Calculated properties

Mn₂WB₄ in Immm | r²SCAN | root-mean-square displacement of boron atoms along a at 298 K: 0.057 angstrom | rms displacement of B along the b axis at 298 K: 0.063 angstrom | √⟨u_c²⟩ of B at 298 K: 0.061 angstrom
AgPm₂KS₄ in Cmcm | r²SCAN+rVV10 | average volume per atom: 24.9 Å3/atom
Ba₂GeTe₂Se₂ in P2₁/m | HSE06 + spin-orbit coupling | number density of carriers of each sign without doping at 900 K: 1.3e+16 per cm³
CdHg₂Te₂S in Cmc2₁ | r²SCAN+rVV10 | conduction-band effective mass: 0.04 m_0
RuNa₂O₄ in P2₁/c | r²SCAN shifted to the HSE06 gap | long-wavelength refractive index: 2.14 | high-frequency dielectric constant: 4.59 | RI at 589 nm: 2.32 | long-wavelength refractive-index anisotropy: 0.139 | birefringence Δn at 589 nm: 0.310 | E_onset (direct absorption, α = 1/μm): 2.51 eV
W4MnSi2 in P21/m | r²SCAN | net magnetization: 0.00 μB per atom
In₂Rh₄Ba₃ in C2/m | r²SCAN | Ba 5p electron count per atom (filled states): 5.9 | occupied Ba 5p band centre relative to E_F: -13.65 eV | Rh 4d electron count per atom (filled states): 8.6 | occupied Rh 4d band centre relative to E_F: -1.86 eV | In 5s electron count per atom (filled states): 1.4 | occupied In 5s band centre relative to E_F: -5.90 eV
Pt2ZnAl2 in P4/mbm | r²SCAN | DOS at E_F with SOC: 0.24 per eV per atom | atomisation energy per atom including spin-orbit effects: 4.57 eV/atom
Y₂BaSe₄ in Cmcm | r²SCAN+rVV10 and r²SCAN | Fröhlich coupling constant α for electrons: 1.76 | stabilisation energy of the electron polaron: 42 meV | effective mass of the electron polaron: 0.68 m_0 | hole Fröhlich coupling constant: 2.15 | binding energy of the hole polaron: 53 meV | hole-polaron mass m_pol: 1.5 m_0
amorphous As45S34Se21 | r²SCAN+rVV10 (remark: a learned potential made the glass; this method failed its lab check; its conductivities tend to be low) | Allen-Feldman thermal conductivity at 100 K: 0.134 W/m·K | Allen-Feldman thermal conductivity at 150 K: 0.144 W/m·K | Allen-Feldman thermal conductivity at 200 K: 0.148 W/m·K | Allen-Feldman thermal conductivity at 250 K: 0.151 W/m·K | Allen-Feldman thermal conductivity at 400 K: 0.154 W/m·K | Allen-Feldman thermal conductivity at 500 K: 0.155 W/m·K
Sc2SeS2 in Immm, Mg on Sc's site | derived from HSE06, and from the study of a defect (r²SCAN, against HSE06's band edges, with one trapped carrier's self-interaction removed) | distance from the dopant's acceptor transition level to the nearer of the VBM and CBM: 0.23 eV
Ir₅Rh₂Mn in I4/mmm | r²SCAN | Mn 3d electron count per atom (filled states): 5.6 | occupied Mn 3d band centre relative to E_F: -3.07 eV | Rh 4d electron count per atom (filled states): 8.1 | occupied Rh 4d band centre relative to E_F: -3.35 eV | Ir 5d electron count per atom (filled states): 7.9 | occupied Ir 5d band centre relative to E_F: -3.68 eV
La2Ni4Sb3P in P-4m2 | r²SCAN | principal EFG component V_zz at the La site: 1.04 ×10²¹ V/m² | EFG asymmetry parameter η at the La site: 0.55 | La NQCC (absolute value): 5.18 MHz | maximum lanthanum nuclear quadrupole resonance (NQR) frequency: 1.08 MHz | principal EFG component V_zz at the P site: -4.85 ×10²¹ V/m² | EFG asymmetry parameter η at the P site: 0.00
AlAuLi in P6₃/mmc | r²SCAN | unscreened Drude plasma energy: 7.37 eV | minimum principal-axis bare plasma energy ħω_p,min: 7.22 eV | lowest volume plasmon energy E_p: 10.87 eV | localized surface plasmon resonance quality factor −ε_1/ε_2 at 633 nm: 1.5 | solar absorptance of an opaque sample: 22 % | visible light transmittance of a 10 nm film: 28 %
amorphous Zr₀.₇Nb₀.₃O₂.₁₅ on a GaN substrate | r²SCAN (remark: a learned potential made the glass) | mass density of the insulator: 4.840 g/cm3 | optical dielectric constant of the insulator: 4.393
AlCu₂Ca in P6₃/mmc | PET-OMat-S (machine-learned potential) | lowest ω_opt(Γ) (< 0 if imaginary): 54.20 cm-1
Al₆P₅Sb in C2, V_{Al}× (site 3 of 3), relative to the pure elements, supercell of 36 atoms | r²SCAN+D3(BJ)-ATM | E_form: 5.33 eV
gadolinium orthotantalate in Cmc2₁ | r²SCAN (remark: has imaginary modes) | most negative phonon frequency: -83 cm-1 | maximum phonon frequency: 939 cm-1 | highest LO phonon frequency at Γ: 906 cm-1
bismuth sulphate in C2/c, hole carriers | HSE06 + spin-orbit coupling | maximum PF/τ at room temperature: 15 ×10¹⁰ W/(m K² s)
Ga₂Zn₂ScSr in P3̄m1 | r²SCAN | L* value: 77 | a*: 4 | CIELAB b* (+ yellow, − blue): 2 | C* (CIELAB color): 4
CoNi2CuN in P4/mmm | r²SCAN | average Bader volume per Co atom: 10.2 Å3 | average Bader volume per Ni atom: 10.5 Å3 | average Bader volume per Cu atom: 12.4 Å3 | average Bader volume per N atom: 7.6 Å3
ScBa₃P₃ in P2₁/c | r²SCAN+rVV10 | E_above_hull: 5 meV per atom | E_coh: 4.46 eV/atom | density: 3.99 g/cm3
Ir3Cu in P4/mmm, neutral Ir-on-Cu antisite, 32-atom cell | r²SCAN | average outward movement of the atoms coordinating the defect site: 0.006 angstrom | largest atomic shift in the host crystal: 0.025 angstrom
C₁₀H₁₃Cl₃N₄Ni in Cc | r²SCAN+rVV10 | E_above_hull: 180 meV per atom | E_coh: 4.62 eV/atom | density: 1.75 g/cm3